We ran DFT (PBEsol) on V6FeIr in Pm-3 and found that its cell volume (8 atoms) is 101.5 Å³.